antiperovskite SnBa3O by r²SCAN+rVV10 => E_form -1.67 eV per atom
bismuthinite (Bi2S3) (Pnma) by rev-vdW-DF2 => E_form -0.49 eV per atom [lab value: formation enthalpy = -143.1 kJ/mol (bismuthinite)]
Ag3Pt (P6_3/mmc, No. 194), P63/mmc starting geometry by RPA@r²SCAN => E_form 0.18 eV per atom
CuPt5Zn2 (I4/mmm, No. 139) by r2SCAN => E_form -0.38 eV per atom
Ni3GeS4 (Pmm2, No. 25) by PBEsol => E_form -0.38 eV per atom
AgInAsO5 (P-1) by r²SCAN+rVV10 => E_form -1.08 eV per atom
RuSbO4 (I4_1md, No. 109) by LAK => E_form -1.46 eV per atom
Ni2FeTe4 (C2/m, No. 12) by PBEsol => E_form -0.20 eV per atom
Cu2Se3 (Pbam, No. 55), nonmagnetic calculation by r²SCAN+rVV10 => E_form -0.13 eV per atom
ScMgPd2Ga2 (P-3m1) by r2SCAN => E_form -0.72 eV per atom
In4NSb3 (P3m1, No. 156) by mBEEF => E_form 0.13 eV per atom
ThY2Rb3S6 (C2/m, No. 12) by r²SCAN+rVV10 => E_form -2.09 eV per atom
CuAgY2O4 (P2/c, No. 13) by r2SCAN => E_form -2.50 eV per atom
NpRb2Br2Cl4 (I4/mmm, No. 139) by r²SCAN+U => E_form -2.11 eV per atom
NaRb2Ag3BiSb (R3m) by HSE06 => E_form -0.28 eV per atom
ZnPt3Co2 (P4/mmm, No. 123) by r2SCAN => E_form -0.28 eV per atom
GaAlMg2Y2La2 (P4mm, No. 99), (1,1) superlattice by PBEsol => E_form -0.30 eV per atom
Al2CoY (Cmcm, No. 63) by r2SCAN => E_form -0.49 eV per atom
Ga0.889Al0.111Sb (F-43m, No. 216), random substitutional alloy by r²SCAN+rVV10 => E_form -0.21 eV per atom
PdCoCrSrP3 (Cmcm, No. 63) by r2SCAN => E_form -0.61 eV per atom
CuBiSeTe (R-3m, No. 166) by LDA (remark: doubtful: it includes the strain energy of another functional's geometry) => E_form -0.14 eV per atom
Zr4Ca3SrO12 (P-42m, No. 111) by TPSS (remark: doubtful: it includes the strain energy of another functional's geometry) => E_form -3.32 eV per atom
NiHfY (P4/nmm, No. 129) by r2SCAN => E_form -0.32 eV per atom
HfInLiCl6 (P-31c, No. 163) by r²SCAN+rVV10 => E_form -1.91 eV per atom
Sn2Ge2Sb5 (P-3m1, No. 164) by r²SCAN+rVV10 => E_form 0.07 eV per atom
In2Bi2STe5 (R3m, No. 160) by r²SCAN+SOC (remark: doubtful: it includes the strain energy of another functional's geometry) => E_form -0.28 eV per atom
C10H5N3O2 (Pna2_1, No. 33) by r²SCAN+rVV10 => E_form 0.11 eV per atom
TiScC2 (R-3m, No. 166) by r2SCAN => E_form -0.63 eV per atom
Mg2Y3La (P4/mmm, No. 123) by r2SCAN => E_form -0.05 eV per atom
cyanospinel potassium tetracyanomercurate by HSE06, corrected for spin-orbit coupling => E_form 0.02 eV per atom [lab value: formation enthalpy = -32.2 kJ/mol]
Sc2TiAl3 (Imma) by r2SCAN => E_form -0.40 eV per atom
In3Sc2YS6 (C2/m, No. 12) by MACE-MPA-0 (machine-learned potential) => E_form -1.34 eV per atom